Compound & Space group & Theory & Remark & Result & measured \\
\hline
tetragonal Y₃Sb & P4₂/n, no. 86 & r²SCAN+rVV10 & - & density 5.43 g/cm³ & - \\
Co₆₀Hf₁₉B₁₆Si₅ amorphous alloy & - & DFT (r2SCAN) & a learned potential made the glass & density 10.2 g/cm³ & - \\
triclinic AgTi₅Ca & P1, no. 1 & DFT (r2SCAN) & - & density 4.68 g/cm³; energy above competing phases 136 meV/atom; cohesive energy 4.00 eV/atom; states at Fermi level 0.71 per eV per atom & - \\
orthorhombic MgV₂B₂O₆ & Pnnm, no. 58 & r²SCAN+U & - & density 3.77 g/cm³; energy above competing phases 29 meV/atom & - \\
orthorhombic AuSi & Cmcm, no. 63 & r²SCAN+rVV10 & - & density 9.04 g/cm³; energy above competing phases 41 meV/atom; cohesive energy 4.27 eV/atom; states at Fermi level 0.05 per eV per atom & - \\
double perovskite MoLa₂LiO₆ & - & r²SCAN+U & - & density 6.27 g/cm³; energy above competing phases -1 meV/atom & - \\
trigonal BeMgO₂ & P3m1, no. 156 & DFT (r2SCAN) & - & density 3.20 g/cm³; cohesive energy 5.56 eV/atom & - \\
tetragonal MgLiRbSe₂ & I4̄m2, no. 119 & hybrid DFT (HSE06) & - & density 3.454 g/cm³; mean distance to the nearest neighbour 2.808 Å; lattice constant a 4.296 Å; lattice constant c 14.31 Å; mean distance from the Rb site to its 20 nearest neighbours 4.016 Å & - \\
rhombohedral Bi₈Se₃ & R3̄m, no. 166 & optB86b-vdW & - & density 8.93 g/cm³; states at Fermi level 0.09 per eV per atom & - \\
orthorhombic FeBaTe₃ & Aea2, no. 41 & r²SCAN+rVV10 & - & density 5.86 g/cm³; energy above competing phases 74 meV/atom; cohesive energy 3.77 eV/atom & - \\
tetragonal Mo₅Ta₃ & P4/mmm, no. 123 & DFT (r2SCAN) & - & density 12.91 g/cm³; energy above competing phases 0 meV/atom; states at Fermi level 0.50 per eV per atom & - \\
hexagonal Re₂B & P6₃/mmc, no. 194 & optB86b-vdW & - & density 17.64 g/cm³; energy above competing phases 39 meV/atom; states at Fermi level 0.55 per eV per atom & - \\
rhombohedral SnGe₄Te₄S & R3m, no. 160 & vdW-DF-cx & - & density 6.06 g/cm³; energy above competing phases 20 meV/atom & - \\
tetragonal LaNi₂O₅N & I4̄2m, no. 121 & r²SCAN+U & - & density 4.61 g/cm³; energy above competing phases 210 meV/atom & - \\
amorphous As43Ge27Te30 & - & r²SCAN+rVV10 & a learned potential made the glass & density 5.19 g/cm³ & - \\
triclinic Ga₃Sr₃N₅ & P1̄, no. 2 & DFT (r2SCAN) & - & density 5.33 g/cm³; energy above competing phases -2 meV/atom; cohesive energy 4.19 eV/atom & density 5.322 g/cm³ (triclinic, calculated from X-ray cell) \\
hexagonal Al₂Fe₃Si & P6₃/mmc, no. 194 & DFT (r2SCAN) & - & density 5.53 g/cm³ & - \\
amorphous Co62Cr20Si18 & - & DFT (r2SCAN) & a learned potential made the glass & density 7.539 g/cm³; mean coordination 12.573; mean bond length 2.540 Å; formation energy 0.036 eV/atom & - \\
amorphous 60HfO₂–40TiO₂ (mol%) & - & r²SCAN+rVV10 & a learned potential made the glass & density 7.34 g/cm³ & - \\
orthorhombic Ag₅Nb₃ & Cmmm, no. 65 & DFT (r2SCAN) & - & density 9.55 g/cm³; energy above competing phases 332 meV/atom; cohesive energy 3.87 eV/atom; states at Fermi level 0.74 per eV per atom & - \\
hexagonal Pt₄Re₃ & P6₃/m, no. 176 & DFT (r2SCAN) & - & density 21.34 g/cm³; cohesive energy 6.60 eV/atom; states at Fermi level 0.72 per eV per atom & - \\
LaNi2Ga2 & I4/mmm & DFT (r2SCAN) & elastically unstable & density 7.58 g/cm³ & - \\
CuNb₂C MAX phase & - & DFT (PBEsol) & - & density 7.93 g/cm³; energy above competing phases 178 meV/atom; states at Fermi level 0.74 per eV per atom & - \\
a-Hf₀.₅₉Zr₀.₄₁O₁.₂₈₆N₀.₄₇₆ & - & r²SCAN+rVV10 & a learned potential made the glass & density 8.068 g/cm³; Young's modulus 154.367 GPa; mean coordination of the cations 6.194; mean bond length 2.137 Å; formation energy -3.105 eV/atom & - \\
a-Ge₂₁S₄₄Te₃₅ & - & r²SCAN+rVV10 & a learned potential made the glass; the alloy has partly unmixed & density 3.96 g/cm³ & - \\
hexagonal Zn₇Mg₁₂Ba₂ & P6̄, no. 174 & DFT (r2SCAN) & - & density 3.56 g/cm³; energy above competing phases 40 meV/atom; cohesive energy 1.77 eV/atom; states at Fermi level 0.42 per eV per atom & - \\
Nd2Tb4O8(O2) & C2/m & DFT (r2SCAN) & - & density 8.07 g/cm³; energy above competing phases 77 meV/atom & - \\
tetragonal La₂Ge₂VN₅ & P4̄, no. 81 & DFT (r2SCAN) & - & density 5.71 g/cm³; energy above competing phases 72 meV/atom; cohesive energy 5.44 eV/atom & - \\
tetragonal WV₈ & I4/mmm, no. 139 & DFT (r2SCAN) & - & density 7.98 g/cm³ & - \\
trigonal SnZn₃Se₅ & P3m1, no. 156 & r²SCAN+rVV10 & - & density 5.50 g/cm³; energy above competing phases 25 meV/atom; cohesive energy 3.12 eV/atom & - \\
CoBe7 & Fm-3m & DFT (r2SCAN) & - & density 3.08 g/cm³; energy above competing phases 72 meV/atom; cohesive energy 3.96 eV/atom; states at Fermi level 0.23 per eV per atom & - \\
orthorhombic MgLi₂As₂ & Cmc2₁, no. 36 & r²SCAN+rVV10 & - & density 3.24 g/cm³; energy above competing phases 118 meV/atom; cohesive energy 2.88 eV/atom & - \\